DFT results

crystal & space group & functional & remark & result \\
\hline
TaGe & P6$_3$/mmc & TPSS & - & volume of the unit cell (Z = 2) 86.05 Å³ \\
IrYCa & C2/m & r²SCAN & - & volume of the unit cell 319.4 Å³; number of atoms in the cell 12; volume per atom 26.62 Å³ \\
zirconium trialuminide (Al$_3$Zr) & P4/mmm & GGA-PBEsol & - & volume of the unit cell 70.64 Å³; number of atoms in the cell 4; volume per atom 17.66 Å³ \\
K$_3$OCl & P4/mbm & GGA-PBEsol & - & volume of the unit cell 263.3 Å³; number of formula units Z 2 \\
AlAgGeTe$_4$ & I-4 & r²SCAN+rVV10 & - & volume of the unit cell 432.9 Å³; number of atoms in the cell 14; volume per atom 30.92 Å³ \\
BAsO$_3$ & P2$_1$2$_1$2$_1$ & r²SCAN & - & volume of the unit cell (Z = 4) 280.2 Å³ \\
TaSbO$_5$ & Pmc2$_1$ & PET-OMat-S (machine-learned potential) & doubtful & volume of the unit cell (Z = 2) 198.0 Å³; volume per atom 14.14 Å³ \\
Sr2Pd & I4/mmm & LAK & - & volume of the unit cell (Z = 2) 219.3 Å³ \\